{"compound": "Hf4FeIr3", "space_group": "I4/mmm, #139", "method": "WC", "net magnetic moment [μB per formula unit]": 1.21}
{"compound": "Fe7Ge", "space_group": "Fm-3m, #225", "method": "SCAN+rVV10", "net magnetic moment [μB per formula unit]": 18.95}
{"compound": "RbCaBr3", "space_group": "Pm-3m", "method": "r2SCAN+rVV10", "net magnetic moment [μB per formula unit]": 0.00}
{"compound": "LiGdO2", "space_group": "Pnma, #62", "method": "DFT-r2SCAN", "net magnetic moment [μB per formula unit]": 0.00}
{"compound": "Rb2Co2Nb4O13", "space_group": "C2/m, #12", "method": "PBE+U", "remark": "another spin order may be lower", "net magnetic moment [μB per formula unit]": 6.01}
{"compound": "Li2AgPb", "space_group": "F-43m, #216", "method": "DFT-r2SCAN", "net magnetic moment [μB per formula unit]": 0.00}
{"compound": "PtCo2", "space_group": "Cmcm", "method": "WC", "net magnetic moment [μB per formula unit]": 3.87}
{"compound": "CeScCl5", "space_group": "P2_1/m, #11", "method": "r2SCAN+U", "net magnetic moment [μB per formula unit]": 2.00}
{"compound": "SrPdIn", "space_group": "Pnma, #62", "method": "r2SCAN+rVV10", "net magnetic moment [μB per formula unit]": 0.00}
{"compound": "VCrIr3Ni3", "space_group": "P-6m2, #187", "method": "DFT (LDA)", "remark": "another spin order may be lower", "net magnetic moment [μB per formula unit]": 0.73}
{"compound": "Mn3ScO6", "space_group": "Ibca, #73", "method": "DFT-r2SCAN", "remark": "the magnetic order is undecided", "net magnetic moment [μB per formula unit]": 0.00}
{"compound": "NiAgIr6", "space_group": "P4/mmm", "method": "r2SCAN-L", "remark": "another spin order may be lower", "net magnetic moment [μB per formula unit]": 3.50}